Task: estimate the r2SCAN+U result for Co$_{5}$Ni$_{10}$O$_{16}$ (R$\bar{3}$m).
Answer: cell volume (hexagonal axes, 93 atoms) 872.3 Å³

Q: What does r2SCAN+rVV10 give for Nb4SiTe4 (Pbam)?
A: The cell volume is 945.4 Å³ and the number of formula units Z is 4.